[SCAN+rVV10] monoclinic Cl2HTl (No. 11): unit-cell volume (Z = 2) = 196.2 Å³
[PBE+D3(BJ)] monoclinic NbPtSe4 (No. 10): volume of the unit cell = 128.3 Å³, number of atoms in the cell = 6
[GGA-PBE] tetragonal CHf4P4 (No. 139): unit cell volume = 427.3 Å³, number of atoms in the cell = 18, volume per atom = 23.74 Å³
[SevenNet-l3i5 (machine-learned potential)] trigonal Al2C4Nb3Ti3 (No. 164): cell volume V (Z = 1) = 158.7 Å³, volume per atom = 13.22 Å³
[r2SCAN+rVV10] monoclinic Cs2Li2Te4U (No. 12): cell volume (Z = 2) = 636.7 Å³, volume per atom = 35.37 Å³
[r²SCAN] hexagonal Ga3Rh2RuSc3 (No. 189): cell volume V (Z = 1) = 148.7 Å³, volume per atom = 16.53 Å³
[r²SCAN] rhombohedral AgMgPt3Si (No. 160): volume of the conventional unit cell (hexagonal axes, 18 atoms) = 288.5 Å³, volume per atom = 16.03 Å³
[GGA-PBEsol] tetragonal Al2CaNi2 (No. 139): volume of the unit cell (10 atoms) = 162.6 Å³